First-principles data

tetragonal Nb₅Te₂ (I4/mmm) by rev-vdW-DF2 -> enthalpy of formation -0.22 eV/atom